Compound; Space group; Functional; Result
Nb6FeSn2; P-62m, no. 189; r2SCAN; "energy above the convex hull 135 meV atom⁻¹; cohesive energy (E_coh) 5.60 eV per atom; D(E_F) 0.62 per eV per atom; band value of the electronic specific heat coefficient 13.23 mJ/(mol K²); calculated density 8.61 g/cm3; formation energy per atom including spin-orbit coupling -0.069 eV per atom"
Ca2Mn12As7; P-6, no. 174; r2SCAN; "energy above the convex hull 72 meV atom⁻¹; cohesive energy (E_coh) 3.52 eV per atom; D(E_F) 0.42 per eV per atom; band value of the electronic specific heat coefficient 20.8 mJ/(mol K²); calculated density 5.97 g/cm3"
SrMg3Si3; Cmcm, no. 63; r2SCAN; "energy above the convex hull 4 meV atom⁻¹; cohesive energy (E_coh) 3.31 eV per atom; D(E_F) 0.15 per eV per atom; band value of the electronic specific heat coefficient 2.38 mJ/(mol K²); calculated density 2.64 g/cm3"
BaBi2; Cmcm, no. 63; r2SCAN+rVV10; "energy above the convex hull 31 meV atom⁻¹; cohesive energy (E_coh) 3.23 eV per atom; D(E_F) 0.24 per eV per atom; band value of the electronic specific heat coefficient 1.74 mJ/(mol K²); calculated density 8.37 g/cm3; formation energy per atom including spin-orbit coupling -0.806 eV per atom"
BaRh2InGa; P4/nmm; r2SCAN; "energy above the convex hull 43 meV atom⁻¹; cohesive energy (E_coh) 4.23 eV per atom; D(E_F) 0.48 per eV per atom; band value of the electronic specific heat coefficient 5.65 mJ/(mol K²); calculated density 8.13 g/cm3"
Hf2Ni2Bi; P4/mbm; r2SCAN; "energy above the convex hull 67 meV atom⁻¹; cohesive energy (E_coh) 5.23 eV per atom; D(E_F) 0.34 per eV per atom; band value of the electronic specific heat coefficient 4.00 mJ/(mol K²); calculated density 13 g/cm3; formation energy per atom including spin-orbit coupling -0.343 eV per atom"
Hf6ZnIn; P4/mmm, no. 123; r2SCAN; "energy above the convex hull 45 meV atom⁻¹; cohesive energy (E_coh) 5.38 eV per atom; D(E_F) 0.82 per eV per atom; band value of the electronic specific heat coefficient 15.52 mJ/(mol K²); calculated density 12.61 g/cm3; formation energy per atom including spin-orbit coupling -0.119 eV per atom"
Ti3Te; P21/m, no. 11; r2SCAN; "energy above the convex hull 67 meV atom⁻¹; cohesive energy (E_coh) 4.46 eV per atom; D(E_F) 0.63 per eV per atom; band value of the electronic specific heat coefficient 5.92 mJ/(mol K²); calculated density 6.02 g/cm3; formation energy per atom including spin-orbit coupling -0.371 eV per atom"
Sr2In2Bi2Sb; C2/m, no. 12; r2SCAN+rVV10; "energy above the convex hull 130 meV atom⁻¹; cohesive energy (E_coh) 3.02 eV per atom; D(E_F) 0.30 per eV per atom; band value of the electronic specific heat coefficient 5.04 mJ/(mol K²); calculated density 6.76 g/cm3; formation energy per atom including spin-orbit coupling -0.580 eV per atom"
MgAuIn; P-62m, no. 189; r2SCAN; "energy above the convex hull 69 meV atom⁻¹; cohesive energy (E_coh) 2.91 eV per atom; D(E_F) 0.37 per eV per atom; band value of the electronic specific heat coefficient 2.61 mJ/(mol K²); calculated density 9.11 g/cm3; formation energy per atom including spin-orbit coupling -0.407 eV per atom"
CsK2YbCr2O8; Cm, no. 8; r2SCAN+U; "energy above the convex hull 54 meV atom⁻¹; D(E_F) 0.27 per eV per atom; band value of the electronic specific heat coefficient 8.8 mJ/(mol K²); calculated density 4.39 g/cm3; formation energy per atom including spin-orbit coupling -2.334 eV per atom"
Ba3In8Bi3; Immm; r2SCAN+rVV10; "energy above the convex hull 70 meV atom⁻¹; cohesive energy (E_coh) 3.02 eV per atom; D(E_F) 0.32 per eV per atom; band value of the electronic specific heat coefficient 10.6 mJ/(mol K²); calculated density 7.45 g/cm3; formation energy per atom including spin-orbit coupling -0.492 eV per atom"
Ti2Mo3Si3; Ibam, no. 72; r2SCAN; "energy above the convex hull 14 meV atom⁻¹; cohesive energy (E_coh) 5.65 eV per atom; D(E_F) 0.55 per eV per atom; band value of the electronic specific heat coefficient 10.32 mJ/(mol K²); calculated density 6.70 g/cm3"
Zr3CoGa3; C2/m, no. 12; r2SCAN; "energy above the convex hull 38 meV atom⁻¹; cohesive energy (E_coh) 4.93 eV per atom; D(E_F) 0.52 per eV per atom; band value of the electronic specific heat coefficient 8.61 mJ/(mol K²); calculated density 7.18 g/cm3"
Ca8Mg2In; Imm2, no. 44; r2SCAN; "energy above the convex hull 49 meV atom⁻¹; cohesive energy (E_coh) 2.17 eV per atom; D(E_F) 0.88 per eV per atom; band value of the electronic specific heat coefficient 22.9 mJ/(mol K²); calculated density 2.03 g/cm3"
HfNi2Si3; I4/mmm, no. 139; r2SCAN; "energy above the convex hull 0.0 meV atom⁻¹; cohesive energy (E_coh) 5.61 eV per atom; D(E_F) 0.30 per eV per atom; band value of the electronic specific heat coefficient 4.26 mJ/(mol K²); calculated density 7.65 g/cm3; formation energy per atom including spin-orbit coupling -0.657 eV per atom"
Pd2AuGa; P4/mmm, no. 123; r2SCAN; "energy above the convex hull 19 meV atom⁻¹; cohesive energy (E_coh) 4.08 eV per atom; D(E_F) 0.30 per eV per atom; band value of the electronic specific heat coefficient 2.80 mJ/(mol K²); calculated density 13.05 g/cm3; formation energy per atom including spin-orbit coupling -0.461 eV per atom"
Ca2Mg3Au2Al; Cm, no. 8; r2SCAN; "energy above the convex hull 17 meV atom⁻¹; cohesive energy (E_coh) 3.01 eV per atom; D(E_F) 0.49 per eV per atom; band value of the electronic specific heat coefficient 9.36 mJ/(mol K²); calculated density 5.21 g/cm3; formation energy per atom including spin-orbit coupling -0.563 eV per atom"
Rh2CoSb; I4/mmm, no. 139; r2SCAN; "energy above the convex hull 37 meV atom⁻¹; cohesive energy (E_coh) 4.78 eV per atom; D(E_F) 0.30 per eV per atom; band value of the electronic specific heat coefficient 2.80 mJ/(mol K²); calculated density 11.02 g/cm3; formation energy per atom including spin-orbit coupling -0.236 eV per atom"
CeAgPb; P63mc, no. 186; r2SCAN; "energy above the convex hull 0.0 meV atom⁻¹; cohesive energy (E_coh) 3.76 eV per atom; D(E_F) 0.04 per eV per atom; band value of the electronic specific heat coefficient 0.27 mJ/(mol K²); calculated density 9.41 g/cm3; formation energy per atom including spin-orbit coupling -0.551 eV per atom"
dysprosium monosulfide (DyS); Fm-3m, no. 225; r2SCAN; "energy above the convex hull 0.0 meV atom⁻¹; D(E_F) 0.42 per eV per atom; band value of the electronic specific heat coefficient 1.98 mJ/(mol K²); calculated density 7.75 g/cm3"
InHf4N2S; P-6m2; r2SCAN; "energy above the convex hull 77 meV atom⁻¹; cohesive energy (E_coh) 6.44 eV per atom; D(E_F) 0.30 per eV per atom; band value of the electronic specific heat coefficient 5.68 mJ/(mol K²); calculated density 11.88 g/cm3; formation energy per atom including spin-orbit coupling -1.392 eV per atom"
Ba2Cu; C2/m, no. 12; r2SCAN; "energy above the convex hull 56 meV atom⁻¹; cohesive energy (E_coh) 2.63 eV per atom; D(E_F) 0.93 per eV per atom; band value of the electronic specific heat coefficient 6.57 mJ/(mol K²); calculated density 4.32 g/cm3"
V3C2As; P63/mmc, no. 194; r2SCAN; "energy above the convex hull 62 meV atom⁻¹; cohesive energy (E_coh) 5.91 eV per atom; D(E_F) 0.65 per eV per atom; band value of the electronic specific heat coefficient 9.24 mJ/(mol K²); calculated density 6.44 g/cm3"
Ta4WSe10; Cm; r2SCAN+rVV10; "energy above the convex hull 1 meV atom⁻¹; cohesive energy (E_coh) 5.46 eV per atom; D(E_F) 0.20 per eV per atom; band value of the electronic specific heat coefficient 7.0 mJ/(mol K²); calculated density 8.58 g/cm3; formation energy per atom including spin-orbit coupling -0.868 eV per atom"
La2Ir4GaSn3; P-4m2; r2SCAN; "energy above the convex hull 32 meV atom⁻¹; cohesive energy (E_coh) 5.59 eV per atom; D(E_F) 0.64 per eV per atom; band value of the electronic specific heat coefficient 15.2 mJ/(mol K²); calculated density 11.51 g/cm3; formation energy per atom including spin-orbit coupling -0.677 eV per atom"
Sc2Mg2Rh3; R-3m; r2SCAN; "energy above the convex hull 115 meV atom⁻¹; cohesive energy (E_coh) 4.67 eV per atom; D(E_F) 0.40 per eV per atom; band value of the electronic specific heat coefficient 6.58 mJ/(mol K²); calculated density 5.96 g/cm3"
BaAu3As; I4mm, no. 107; r2SCAN; "energy above the convex hull 62 meV atom⁻¹; cohesive energy (E_coh) 3.62 eV per atom; D(E_F) 0.32 per eV per atom; band value of the electronic specific heat coefficient 3.80 mJ/(mol K²); calculated density 11.3 g/cm3; formation energy per atom including spin-orbit coupling -0.585 eV per atom"
Cu3Ni2RhO6; C2/m, no. 12; r2SCAN+U; "energy above the convex hull 49 meV atom⁻¹; D(E_F) 0.40 per eV per atom; band value of the electronic specific heat coefficient 11.4 mJ/(mol K²); calculated density 6.33 g/cm3"
LaMg11Pt; C2/m, no. 12; r2SCAN; "energy above the convex hull 25 meV atom⁻¹; cohesive energy (E_coh) 2.42 eV per atom; D(E_F) 0.49 per eV per atom; band value of the electronic specific heat coefficient 14.9 mJ/(mol K²); calculated density 3.41 g/cm3; formation energy per atom including spin-orbit coupling -0.227 eV per atom"
LaIn2Ge2; P-3m1, no. 164; r2SCAN; "energy above the convex hull 8 meV atom⁻¹; cohesive energy (E_coh) 3.76 eV per atom; D(E_F) 0.37 per eV per atom; band value of the electronic specific heat coefficient 4.40 mJ/(mol K²); calculated density 6.53 g/cm3"
Ca2AgAl4Si3; P-4m2, no. 115; r2SCAN; "energy above the convex hull 125 meV atom⁻¹; cohesive energy (E_coh) 3.77 eV per atom; D(E_F) 0.42 per eV per atom; band value of the electronic specific heat coefficient 10.0 mJ/(mol K²); calculated density 3.21 g/cm3"